Simulation summary

Calculations on LaRh2Zn3 in P6/mmm (+2% uniaxial strain along [1-100], other dimensions held) with PET-MAD-S 1.6 (machine-learned potential) yield a strain energy of 2.522 meV/atom and a uniaxial stress (tension positive) of 2.291 GPa. With HSE06 + SOC, we obtain for p-type transport in ZrMg$_4$N$_4$ in #2 a 300 K Seebeck coefficient when doped to 1e+18 carriers per cubic centimeter of 657 μV/K, a 300 K Seebeck coefficient when doped to 1e+19 carriers per cubic centimeter of 459 μV/K, a 300 K Seebeck coefficient when doped to 1e+20 carriers per cubic centimeter of 265 μV/K and a 300 K Seebeck coefficient when doped to 1e+21 carriers per cubic centimeter of 103 μV/K. Calculations on BiSnZr in #129 with r²SCAN+rVV10 yield a bismuth 6s band centre (filled states only, Fermi level at zero) of -10.70 eV, an occupation n_6p per Bi atom of 3.4 and a bismuth 6p band centre (filled states only, Fermi level at zero) of -2.38 eV. Calculations on ZnGeAsP in #9 (bands: hse06, direction: fastest, kelvin: 300, field: 100, length: 50, height: 0.225) with ensemble Monte Carlo (on r²SCAN's valleys corrected by HSE06, with an input set by hand) (remark: with an input chosen by hand) yield a longitudinal electron mobility (∥ E, Monte Carlo) of 2200 cm²/(V s).